Computed values

CsSbO3 in R-3 by r2SCAN -> unit cell volume (hexagonal axes) 599.1 Å³, number of formula units Z 6
monoclinic Ti<sub>4</sub>Si<sub>3</sub>Ge in Cm by PET-MAD-S 1.6 (machine-learned potential) -> unit cell volume 241.6 Å³, number of formula units Z 2
Ba3NTe in P63/mmc by r²SCAN+rVV10 -> unit cell volume 314.7 Å³, number of atoms in the cell 10
tetragonal Sr<sub>2</sub>SeS in P4/mmm by OFR2 -> unit-cell volume 113.3 Å³, number of formula units Z 1
MgAl2(CN2)4 in R-3m by r²SCAN+rVV10 -> conventional cell volume (hexagonal axes, 45 atoms) 511.2 Å³
cubic PbGe in F-43m by PET-OMAD-S (machine-learned potential) -> volume of the conventional unit cell 252.8 Å³, number of formula units Z 4, volume per atom 31.60 Å³
monoclinic HfZr<sub>2</sub>N<sub>3</sub> in P2<sub>1</sub>/m by r2SCAN -> volume of the conventional unit cell 142.9 Å³, number of formula units Z 2
Y17Zr2N21 in C2/m by r2SCAN -> conventional cell volume (80 atoms) 1126 Å³
orthorhombic TiW<sub>6</sub> in Fmmm by PBEsol -> volume of the unit cell 439.4 Å³, number of formula units Z 4
TiV2O7 in Pa-3 by r2SCAN -> cell volume V 629.2 Å³, number of formula units Z 4
orthorhombic Sr<sub>2</sub>ZrTiO<sub>6</sub> in Pmm2 by PBEsol (remark: doubtful) -> unit cell volume 130.9 Å³, number of formula units Z 1
monoclinic Mg<sub>4</sub>Hf<sub>4</sub>V<sub>3</sub>N<sub>11</sub> in C2/m by r2SCAN -> unit cell volume 460.2 Å³, number of atoms in the cell 44
monoclinic Ni<sub>3</sub>IrSi<sub>4</sub> in Pm by r2SCAN -> volume of the unit cell 100.7 Å³, number of formula units Z 1, volume per atom 12.59 Å³
NiCoB2 in P21/m by PBEsol -> unit cell volume 61.65 Å³, number of formula units Z 2, volume per atom 7.706 Å³
trigonal CaYCu<sub>2</sub>Ge<sub>2</sub> in P-3m1 by PBEsol -> conventional cell volume (Z = 1) 113.9 Å³, volume per atom 18.99 Å³
trigonal CdZn<sub>7</sub>S<sub>5</sub>Se<sub>3</sub> in P3m1 by Stillinger-Weber (force field) -> unit cell volume 345.8 Å³, number of formula units Z 1
hexagonal La<sub>5</sub>Ge<sub>3</sub> in P6<sub>3</sub>/mcm by vdW-DF3-opt2 -> unit-cell volume (Z = 2) 474.4 Å³
CrBSe3 in P63/m by PBE -> unit-cell volume 200.3 Å³, number of atoms in the cell 10
orthorhombic barium zinc oxide (BaZnO<sub>2</sub>) in Cmcm by HSE06 -> cell volume V (16 atoms) 249.0 Å³
rhombohedral ScBi<sub>3</sub>O<sub>6</sub> in R3 by PBE -> unit cell volume (hexagonal axes, Z = 3) 471.1 Å³
trigonal Pt<sub>7</sub>Ag<sub>2</sub> in P-31m by PET-MAD-S 1.6 (machine-learned potential) -> unit cell volume (Z = 1) 141.9 Å³
tetragonal Ti<sub>6</sub>Fe<sub>2</sub>Co<sub>3</sub>Ir in I4mm by PET-OMat-S (machine-learned potential) -> cell volume V (Z = 2) 324.5 Å³
hexagonal Zn<sub>3</sub>SiAl in P6<sub>3</sub>mc by PET-OMat-S (machine-learned potential) (remark: doubtful: it relaxed to a cell whose proportions differ from the given one's by over 8%) -> cell volume V (Z = 2) 155.0 Å³, volume per atom 15.50 Å³
trigonal PbSiC<sub>2</sub> in P3m1 by rSCAN -> cell volume V (Z = 2) 112.6 Å³, volume per atom 14.07 Å³
IrPb2 in Fm-3m by r2SCAN -> unit cell volume (Z = 4) 292.5 Å³, volume per atom 24.38 Å³
NiAs-type RhBi in P6<sub>3</sub>/mmc by r2SCAN -> unit cell volume 84.07 Å³, number of atoms in the cell 4
Sr4N2F5 in Immm by r2SCAN -> volume of the conventional unit cell (Z = 2) 381.7 Å³
InScAl2O6 in Imm2 by PBEsol -> conventional cell volume (20 atoms) 194.9 Å³, volume per atom 9.744 Å³
monoclinic Ba<sub>2</sub>LaPuO<sub>6</sub> in P2<sub>1</sub>/c by r2SCAN -> unit cell volume (Z = 2) 348.0 Å³
HfIrAg2 in P4/mmm by rSCAN -> unit cell volume 68.70 Å³, number of formula units Z 1
monoclinic Y<sub>2</sub>Ga<sub>3</sub>Al<sub>3</sub>N<sub>8</sub> in Pm by PET-OMAD-S (machine-learned potential) -> cell volume 191.6 Å³, number of atoms in the cell 16
Ba4YN3 in R-3m by r2SCAN -> volume of the unit cell (hexagonal axes, Z = 3) 681.1 Å³